Calculated properties

* SnGe3O8 in Pmmm: rigid-ion Morse (force field) volume of the unit cell 120.4 Å³, number of formula units Z 1
* La2PtAuZn4 in Amm2: DFT (PBEsol) volume of the unit cell (16 atoms) 312.1 Å³
* In2Ga2AsSb3 in P3m1: DFT (r2SCAN) volume of the unit cell 243.9 Å³, number of atoms in the cell 8, volume per atom 30.49 Å³
* CaMgO2 in P4/nmm: MACE-MPA-0 (machine-learned potential) volume of the unit cell 106.3 Å³, number of atoms in the cell 8
* PbHfO3 in C2/m: DFT (r2SCAN) volume of the unit cell 304.6 Å³, number of formula units Z 4
* Co6HfZrTiSi6 in Fmm2: HSE03 volume of the unit cell 771.1 Å³, number of formula units Z 4, volume per atom 12.85 Å³
* Al5P3BiSb in R3m: BLYP volume of the unit cell (hexagonal axes, Z = 3) 775.6 Å³
* Ta2NbWGe2Si6 in I4mm: DFT (PBEsol) volume of the unit cell 348.4 Å³, number of atoms in the cell 24
* V4InC2P in P-6m2: DFT (r2SCAN) volume of the unit cell (8 atoms) 96.96 Å³
* ZnGa2 in I4/mcm: PET-OMAD-S (machine-learned potential) volume of the unit cell (12 atoms) 200.4 Å³, volume per atom 16.70 Å³
* GaInO3 in C2/m: DFT (PBEsol) volume of the unit cell (Z = 4) 231.6 Å³, volume per atom 11.58 Å³
* KTaO2(OH)2 in Ama2: DFT (r2SCAN) volume of the unit cell 346.9 Å³, number of atoms in the cell 32, volume per atom 10.84 Å³